Calculated properties

- cubic In2O3, Al_In–C_O complex: HSE (remark: Al_In–C_O(+6) may not be converged) net spin moment (charge +6) 0 μB
- Bi2ErO4Cl [No. 123], positive charge carriers (holes): r2SCAN with spin–orbit coupling Seebeck coefficient at 300 K (doping 1e+18 per cm³) 578 μV/K, Seebeck coefficient at 300 K (doping 1e+19 per cm³) 381 μV/K, Seebeck coefficient at 300 K (doping 1e+20 per cm³) 194 μV/K, Seebeck coefficient at 300 K (doping 1e+21 per cm³) 79 μV/K
- PdHg3 [Cmcm]: r²SCAN density 13.31 g/cm³, energy above competing phases 119 meV/atom, cohesive energy 1.40 eV/atom, states at Fermi level 0.35 per eV per atom
- NbVW [P4/nmm]: r²SCAN plasma frequency 6.27 eV, rms Fermi velocity 4.64 ×10⁵ m/s, resistivity times mean free path 6.41 ×10⁻¹⁶ Ω m², lowest plasma frequency 4.44 eV, highest plasma frequency 7.01 eV, resistivity times mean free path along best axis 5.17 ×10⁻¹⁶ Ω m²
- HgBaGeSe4 [No. 40]: r2SCAN+rVV10 and r2SCAN largest longitudinal e 0.21 C/m², largest longitudinal d 5.8 pC/N, largest shear d 14.2 pC/N, size of hydrostatic d 4.4 pC/N, largest longitudinal g 52.3 mV m/N, largest thickness coupling k2 0.7 %
- SnAl2O4 [No. 40], calculated at 600 K: r²SCAN cubic forces at classical thermal displacements percent of harmonic 22, four phonon percent of heat carrying phonons scattering 23, tunnelling percent of conductivity 19
- As30Se20Si24Te26 glass: r2SCAN+rVV10 (remark: a learned potential made the glass) mean Born charge (As) 0.06 e, mean Born charge (Se) -1.42 e, mean Born charge (Si) 1.90 e, mean Born charge (Te) -0.69 e
- InCo3N(100) [No. 221]: RPBE (remark: on the CoIn side of (100), next to Co and In) barrier to splitting adsorbed N2 in RPBE 3.46 eV, barrier to splitting gaseous N2 in RPBE 3.07 eV, energy of N2's fragments side by side in RPBE 3.01 eV, transition-state energy for splitting N2 in RPBE 3.068 eV